First-principles data

Q: What does DFT (PBEsol) give for MoRuSi (space group No. 62)?
A: The volume of the conventional unit cell (Z = 4) is 165.3 Å³.

Task: estimate the r2SCAN+rVV10 result for FeAlSb (space group P3m1).
Answer: volume of the conventional unit cell (Z = 8) 501.6 Å³ and volume per atom 20.90 Å³

Task: estimate the DFT (PBEsol) result for Ca (space group No. 139).
Answer: volume of the conventional unit cell 80.80 Å³ and number of atoms in the cell 2

Q: What does vdW-DF-C09 give for CaCu₂Se₂ (space group No. 164)?
A: The volume of the conventional unit cell is 97.41 Å³, the number of atoms in the cell is 5 and the volume per atom is 19.48 Å³.